Formula  Space group  Case  Method  Remark  Result
MgNiRuP2  I-4m2  -  r²SCAN  -  states at the Fermi level 0.42 per eV per atom
CdInTeI  R3m  -  HSE06  -  calculated band gap 1.4 eV
Li2CdSn  F-43m  free holes  HSE06 + SOC  -  Seebeck coefficient at 300 K (doping 1e+18 per cm³) 19 μV/K; Seebeck coefficient at 300 K (doping 1e+19 per cm³) 21 μV/K; Seebeck coefficient at 300 K (doping 1e+20 per cm³) 38 μV/K; Seebeck coefficient at 300 K (doping 1e+21 per cm³) 18 μV/K
KHfS2F  P21/m  N on S's site, site 2e at 0.68 0.25 0.97  HSE06  -  transition level above valence band (+1/-1) 0.73 eV; transition level below conduction band (+1/-1) 2.02 eV
La3AuN  P4/mbm  -  r2SCAN+rVV10  -  calculated band gap with spin-orbit coupling 0.00 eV
tetragonal spinel FeCr2O4  -  T/K = 600  r2SCAN+U  -  cubic forces at classical thermal displacements percent of harmonic 21; four phonon percent of heat carrying phonons scattering 16; tunnelling percent of conductivity 8
K4IBrCl2F4  Amm2  (001)-plane biaxial strain: -4.5%, cell clamped out of plane  PBEsol  -  lowest optical phonon at the zone centre (negative if imaginary) 45.31 cm⁻¹; mean electronic relative permittivity 2.869; long-wavelength refractive index (mean over directions) 1.694
Mg5Pd4Ni  P4/mmm  -  LDA  doubtful: it includes the strain energy of another functional's geometry  energy of formation -0.6 eV per atom
FrVTe2  C2/c  -  r2SCAN+rVV10 shifted to the HSE06 gap  -  refractive index at long wavelengths 2.81; electronic permittivity 7.87; refractive index at 589 nm 2.17; birefringence at long wavelengths 0.834; birefringence at 589 nm 0.549; onset of direct absorption at 1 per μm 0.80 eV
NaCaYCdF8  I-4m2  -  r²SCAN  -  field gradient Vzz (Na) 0.11 ×10²¹ V/m²; field gradient's asymmetry (Na) 0.00; quadrupole coupling size (Na) 0.276 MHz; highest NQR line (Na) 0.138 MHz; field gradient Vzz (Ca) 0.109 ×10²¹ V/m²; field gradient's asymmetry (Ca) 0.00
Ca2Sn3O8  P6_3mc  -  r²SCAN  -  energy above hull 81 meV/atom; cohesive energy 5.09 eV/atom; density 5.08 g/cm³; formation energy with spin-orbit coupling -2.268 eV/atom
Ba2IrZnN  P4/mmm  -1% uniaxial strain along [110]  r2SCAN+SOC  -  density of states within about 0.2 eV of the Fermi level 0.430 states/eV per atom; energy relative to the unstrained cell 0.334 meV/atom; uniaxial stress, positive in tension -0.416 GPa
BaAu2F12  P1  -  HSE06  -  calculated least direct gap 4.09 eV; calculated band gap with spin-orbit coupling 4.06 eV; calculated least direct gap with spin-orbit coupling 4.08 eV
La2MnPd4As3  P-4m2  -  r²SCAN  metallic, and in good metals electrons carry most of the heat  bulk over shear modulus 3.38; longitudinal sound speed 4.27 km/s; transverse sound speed 1.97 km/s; mean sound speed 2.22 km/s; Debye temperature 245 K; minimum lattice thermal conductivity 0.63 W/(m K)
NiFeO3  R3  at 600 K  r2SCAN+U  -  lattice thermal conductivity (a) 5.7 W/(m K); lattice thermal conductivity (b) 5.7 W/(m K); lattice thermal conductivity (c) 5.2 W/(m K)
YPtAuGa2  P4/nmm  -  r²SCAN  -  states at Fermi level with spin-orbit coupling 0.47 per eV per atom
LiY2FeO6  R-3  -  r2SCAN+U  -  hole mass (in the ab plane) 2.7 m_e; hole mass (along c) 0.69 m_e
Nb5N2  P312  -  r²SCAN  -  net moment 0.0 μB per atom
ScGaO3  P63/mmc  -  HSE06  -  net moment 0.0 μB per atom
ZrCuSi  I4/mmm  -  r²SCAN  -  bulk modulus 151 GPa
La2CuZnSi2  Amm2  -  HSE06  -  volume 22 Å³ per atom
HfBeSi  P6_3/mmc  -  r²SCAN  -  rms displacement at 298 K (Hf, c) 0.051 Å; rms displacement at 298 K (Hf, perpendicular to c) 0.058 Å; rms displacement at 298 K (Be, c) 0.088 Å; rms displacement at 298 K (Be, perpendicular to c) 0.067 Å; rms displacement at 298 K (Si, c) 0.067 Å; rms displacement at 298 K (Si, perpendicular to c) 0.057 Å
Gd2SiO5  P2_1/c  T/K = 600  r²SCAN  -  frequency below which heat is carried (50%) 60 cm-1; frequency below which heat is carried (90%) 461 cm-1
Ba3H2As4O14  C2/c  -  r²SCAN  -  elastic constant (C44) 16.5 GPa; elastic constant (C55) 20.0 GPa; elastic constant (C66) 33.5 GPa; elastic constant (C15) 0.0 GPa; elastic constant (C25) 2.6 GPa; elastic constant (C35) -3.3 GPa
LaCu2Al  P6_3/mmc  -  r²SCAN  -  volume 20 Å³ per atom
Ho2InGe2  P4/mbm  -  r²SCAN  -  interband ε2 (3 eV) 21; interband ε2 (5 eV) 8.0
Cs2LiLa(BO3)2  Pbcm  -  HSE06  -  lattice thermal conductivity in its best direction at 300 K by the Boltzmann equation in HSE06 1.02 W/(m K)
Na2CdHfO4  P2/m  -  HSE06  -  calculated least direct gap 4.30 eV; calculated band gap with spin-orbit coupling 3.85 eV; calculated least direct gap with spin-orbit coupling 4.29 eV
SrLuCuS3  Cmcm  Lu on Cu's site  r2SCAN with HSE06 band edges  further charges may be stable  transition level above valence band (+2/+1) 2.12 eV; transition level below conduction band (+2/+1) 0.15 eV; transition level above valence band (+1/0) 2.23 eV; transition level below conduction band (+1/0) 0.04 eV
Ca2HgSe3  Cc  -  r2SCAN+rVV10  -  density 4.36 g/cm³; energy above competing phases 271 meV/atom; cohesive energy 3.58 eV/atom
C11H6O4  P-1  -  r2SCAN+rVV10 shifted to the HSE06 gap  -  onset of direct absorption at 1 per μm 3.87 eV; calculated onset above band gap 0.03 eV; onset of direct absorption at 10 per μm 3.88 eV; direct absorption at 589 nm 0.00 per μm; efficiency of an ideal solar cell 0.5 μm thick by direct absorption 0.1 %
Pd3PtAg  C2/m  -  r2SCAN + SOC  -  orbital moments (spins along b, Pt) 0.169 μB